When the (010) surface of Co1 Mg1 Si2 [Cmcm, #63] is calculated with r2SCAN, the r2SCAN molecular adsorption energy of NH3 is -1.16 eV.
When the (201) surface of In1 S1 Tb3 [Pnma, #62] is calculated with r2SCAN, the r2SCAN molecular adsorption energy of NH3 is -1.18 eV.
When the (11-20) surface of As1 Ga1 Sr1 [P3m1, #156] is calculated with r2SCAN, the r2SCAN molecular adsorption energy of NH3 is -0.80 eV.
When the (0001) surface of HfZrO [P3m1] is calculated with r2SCAN, the r2SCAN molecular adsorption energy of NH3 is -0.70 eV.